First-principles data

compound, space group, theory, lowest optical phonon at the zone centre (negative if imaginary) [cm⁻¹], mean linear thermal expansion coefficient at 300 K [10⁻⁶/K], mean Grüneisen parameter at 300 K, heat capacity at constant pressure at 300 K [J/(mol K)], entropy at 298.15 K [J/(mol K)]
L12 ZnPt3, "Pm-3m, cubic", PET-OMAD-S (machine-learned potential), 110.8, 9.935, 2.309, 98.52, 158.28